DFT results

We ran r2SCAN on W2Ge (space group I4/mmm) and found that its cell volume per atom is 15 A^3/atom.
When Sr2SnSb2 (space group P4/mbm) is calculated with r2SCAN+rVV10, the D(EF) is 0.51 per eV per atom.